Computed values

## Cs4BeSb2 (space group R-3m)
DFT-PBEsol results
long-wavelength refractive index (mean over directions): 2.283

## Li5MnH8 (space group Cmmm)
DFT (r2SCAN) results
field gradient Vzz (Mn): 12.8 ×10²¹ V/m²
field gradient's asymmetry (Mn): 0.09
quadrupole coupling size (Mn): 102 MHz
highest NQR line (Mn): 30.5 MHz